[r2SCAN+rVV10] NaMoAl2F6 (space group Fm-3m): formation energy = -2.07 eV per atom
[r2SCAN] orthorhombic Sr₂In₃N₂ (space group Immm): formation energy = -0.54 eV per atom
[r2SCAN] tetragonal Ti₅Mn₄Co (space group P4/mmm) (remark: doubtful): formation energy = -0.21 eV per atom
[r2SCAN+rVV10] monoclinic NpBr₆Cl (space group C2/m): formation energy = -0.99 eV per atom
[r2SCAN] tetragonal CsCaBi (space group P4/nmm): formation energy = -0.93 eV per atom
[r2SCAN] orthorhombic Pu₃MgAu₄ (space group Pmmm): formation energy = -0.61 eV per atom
[r2SCAN] tetragonal Ti₂TaRh₃ (space group P4/mmm): formation energy = -0.69 eV per atom
[r2SCAN+rVV10] TaOI2Br (space group C2/m): formation energy = -1.39 eV per atom
[PBEsol] orthorhombic NiAuIn (space group Imma): formation energy = -0.14 eV per atom
[r2SCAN+U] LiY5Mo2O12 (space group Cm): formation energy = -3.24 eV per atom
[r2SCAN] monoclinic BiWSbO₆ (space group C2): formation energy = -1.82 eV per atom
[r2SCAN+rVV10] orthorhombic K₂Cd₃Te₄ (space group Pnma): formation energy = -0.80 eV per atom